Calculated properties

* RbK2OBr (P4/mmm): r²SCAN+rVV10 formation energy relative to the convex hull 31 meV atom⁻¹, crystal binding energy relative to isolated atoms 2.90 eV per atom, ρ_calc 2.98 g/cm³
* Tl2CrF5 (P4/mmm): r²SCAN+U formation energy relative to the convex hull 14 meV atom⁻¹, ρ_calc 6.14 g/cm³, formation energy per atom including spin-orbit coupling -2.472 eV per atom
* MgSnF4 (C2/c): DFT (r2SCAN) formation energy relative to the convex hull 133 meV atom⁻¹, crystal binding energy relative to isolated atoms 4.40 eV per atom, ρ_calc 4.37 g/cm³, formation energy per atom including spin-orbit coupling -2.981 eV per atom
* CaScPu2O8 (P2): r²SCAN+U formation energy relative to the convex hull 106 meV atom⁻¹, ρ_calc 7.07 g/cm³
* Ca2Os2O7 (Fd-3m): DFT (r2SCAN) formation energy relative to the convex hull 8 meV atom⁻¹, crystal binding energy relative to isolated atoms 5.67 eV per atom, ρ_calc 7.07 g/cm³, formation energy per atom including spin-orbit coupling -2.016 eV per atom
* Cs4Cu6S5 (P31m): r²SCAN+rVV10 formation energy relative to the convex hull 33 meV atom⁻¹, crystal binding energy relative to isolated atoms 3.63 eV per atom, ρ_calc 3.87 g/cm³
* RbCdMoF6 (Imma): r²SCAN+U formation energy relative to the convex hull 44 meV atom⁻¹, ρ_calc 4.03 g/cm³
* CaH4P2O8 (P-1): DFT (r2SCAN) formation energy relative to the convex hull 0.0 meV atom⁻¹, crystal binding energy relative to isolated atoms 4.81 eV per atom, ρ_calc 2.59 g/cm³ [observed: density 2.58 g/cm³ (triclinic)]